Simulation summary

compound  symmetry  theory  ρ [g/cm^3]  formation energy with respect to competing phases [meV per atom]  energy of cohesion [eV/atom]  experiment
Bi3InO6  R-3  r²SCAN  8.41  59  4.00  -
cubic STO  -  r²SCAN  5.11  -46  6.45  density 5.123 g/cm³ (298 K)